1. HgGa2S2 in C2/m: r2SCAN+rVV10 volume of the unit cell 229.2 Å³, number of formula units Z 2
2. HoIr2 in Fd-3m: DFT (PBE) volume of the unit cell (24 atoms) 431.8 Å³
3. Pd5Te2 in C2/c: r2SCAN meta-GGA volume of the unit cell 505.1 Å³, number of atoms in the cell 28
4. AlWO2Cl4 in C2/m: r2SCAN+U+rVV10 volume of the unit cell 298.2 Å³, number of atoms in the cell 16
5. SrCo2As2 in I4/mmm: MACE-MPA-0 (machine-learned potential) volume of the unit cell (10 atoms) 183.9 Å³, volume per atom 18.39 Å³
6. TaN in I4_1md: r2SCAN meta-GGA volume of the unit cell 86.16 Å³, number of atoms in the cell 8
7. Y2Rh3Ge in R-3m: r2SCAN meta-GGA volume of the unit cell (hexagonal axes) 317.7 Å³, number of formula units Z 3, volume per atom 17.65 Å³
8. Sc2Hf3ZrC3N3 in Pmma: r2SCAN meta-GGA volume of the unit cell 290.4 Å³, number of atoms in the cell 24